First-principles data

Q: What does HISS give for HfTi2Ga4 (Immm, No. 71)?
A: The cell volume V is 226.9 Å³ and the number of atoms in the cell is 14.

Q: What does DFT (PBEsol) give for CoNi2Sn4 (C2/m, No. 12)?
A: The unit cell volume is 243.0 Å³ and the number of atoms in the cell is 14.

Q: What does DFT-LDA give for Ga4As3P (P-43m, No. 215)?
A: The volume of the conventional unit cell is 174.8 Å³, the number of formula units Z is 1 and the volume per atom is 21.85 Å³.

Q: What does MACE-MPA-0 (machine-learned potential) give for V3Al (P4/mmm, No. 123)?
A: The volume of the conventional unit cell (4 atoms) is 55.10 Å³.

Q: What does DFT (PBEsol) give for LiCd (Pm-3m, No. 221)?
A: The volume of the unit cell (2 atoms) is 34.49 Å³.

Task: estimate the DFT (PBEsol) result for In2GaSbP2 (C2/m, No. 12).
Answer: volume of the unit cell (12 atoms) 254.1 Å³ and volume per atom 21.17 Å³

Task: estimate the r2SCAN+rVV10 result for Ca5Ge2N6 (C2/c, No. 15).
Answer: cell volume V 773.8 Å³ and number of atoms in the cell 52

Task: estimate the r2SCAN+D3(BJ)-ATM result for SrLaO4 (Cm, No. 8).
Answer: volume of the conventional unit cell (Z = 2) 191.8 Å³ and volume per atom 15.98 Å³

Task: estimate the PET-OMat (a learned potential that was trained on PBE), at its own relaxed structure and not DFT's result for C14 ZrAl2 (P63/mmc, No. 194).
Answer: unit cell volume (Z = 4) 212.9 Å³

Task: estimate the r2SCAN meta-GGA result for Ti3VN4 (R-3m, No. 166).
Answer: cell volume V (hexagonal axes) 225.1 Å³, number of atoms in the cell 24 and volume per atom 9.380 Å³

Q: What does DFT-LDA give for Al2Ni3In (R-3m, No. 166)?
A: The cell volume (hexagonal axes) is 242.7 Å³ and the number of atoms in the cell is 18.

Task: estimate the r2SCAN+D3(BJ) result for ZrSn2S3Se3 (Cm, No. 8).
Answer: volume of the unit cell 444.1 Å³ and number of formula units Z 2

Task: estimate the r2SCAN+U+rVV10 result for MnIn2Br6Cl2 (C2/m).
Answer: unit-cell volume 693.4 Å³, number of formula units Z 2 and volume per atom 31.52 Å³

Task: estimate the r2SCAN meta-GGA result for Zn(SeCN)2 (P212121).
Answer: unit cell volume 667.8 Å³ and number of atoms in the cell 28

Task: estimate the MACE-MPA-0 (machine-learned potential) result for SiC4 (R3m, No. 160).
Answer: unit-cell volume (hexagonal axes) 227.2 Å³ and number of atoms in the cell 30

Q: What does DFT (PBE) give for LuTa3B6 (Amm2)?
A: The volume of the unit cell (Z = 2) is 209.8 Å³ and the volume per atom is 10.49 Å³.